Simulation summary

formula  symmetry  functional  bulk modulus K [GPa]
CuNiTe  F-43m  r2SCAN  114
MoSi₂N₄  R3m  r2SCAN  103
MoRu₇  P-6m2  r2SCAN  329
Ni₂Pt  Immm  r2SCAN  228
Zr₃TiN₂  Amm2  PBEsol  192
Cd2AgAlTe4  I-42m  r2SCAN  44
CoCu₂Al₃  P4/mmm  r2SCAN  150
Zr₂Ni₂Pd  P4/mbm  r2SCAN  161